crystal, symmetry, functional, result
Ti6IrZn, Pm-3, r2SCAN meta-GGA, plasma frequency 2.66 eV; root-mean-square Fermi velocity 2.35 ×10⁵ m/s; ρ0 × λ 17.8 ×10⁻¹⁶ Ω m²; transport spin polarization 0.0 %
Fe3Co, R-3m, r2SCAN meta-GGA, "plasma frequency 6.43 eV; root-mean-square Fermi velocity 7.53 ×10⁵ m/s; ρ0 × λ 10.6 ×10⁻¹⁶ Ω m²; ωp,min 6.39 eV; ħω_p (max) 6.53 eV; resistivity × MFP along the best axis 9.37 ×10⁻¹⁶ Ω m²"
Hf3Se4, P63/m, r2SCAN meta-GGA, "plasma frequency 2.00 eV; root-mean-square Fermi velocity 4.37 ×10⁵ m/s; ρ0 × λ 55.7 ×10⁻¹⁶ Ω m²; ωp,min 1.65 eV; ħω_p (max) 2.15 eV; resistivity × MFP along the best axis 48.3 ×10⁻¹⁶ Ω m²"
MgGaSb, Pnma, r2SCAN meta-GGA, "plasma frequency 1.34 eV; root-mean-square Fermi velocity 4.69 ×10⁵ m/s; ρ0 × λ 140 ×10⁻¹⁶ Ω m²; ωp,min 1.19 eV; ħω_p (max) 1.58 eV; resistivity × MFP along the best axis 104 ×10⁻¹⁶ Ω m²"
In2Cr2F7, Cmmm, r2SCAN+U, "plasma frequency 2.09 eV; root-mean-square Fermi velocity 4.00 ×10⁵ m/s; ρ0 × λ 45.4 ×10⁻¹⁶ Ω m²; ωp,min 0.20 eV; ħω_p (max) 3.53 eV; resistivity × MFP along the best axis 15.8 ×10⁻¹⁶ Ω m²"
BaCaMg2Ni, P4/mmm, r2SCAN meta-GGA, "plasma frequency 3.14 eV; root-mean-square Fermi velocity 4.23 ×10⁵ m/s; ρ0 × λ 23.3 ×10⁻¹⁶ Ω m²; ωp,min 2.97 eV; ħω_p (max) 3.45 eV; resistivity × MFP along the best axis 19.7 ×10⁻¹⁶ Ω m²"
Pt2CuAl, P4/mmm, r2SCAN meta-GGA, "plasma frequency 4.31 eV; root-mean-square Fermi velocity 7.42 ×10⁵ m/s; ρ0 × λ 20.5 ×10⁻¹⁶ Ω m²; ωp,min 3.79 eV; ħω_p (max) 5.18 eV; resistivity × MFP along the best axis 15.5 ×10⁻¹⁶ Ω m²"
Y2RhPt3Ge4, P-4m2, r2SCAN meta-GGA, "plasma frequency 4.46 eV; root-mean-square Fermi velocity 5.37 ×10⁵ m/s; ρ0 × λ 13.8 ×10⁻¹⁶ Ω m²; ωp,min 4.13 eV; ħω_p (max) 4.61 eV; resistivity × MFP along the best axis 12.8 ×10⁻¹⁶ Ω m²"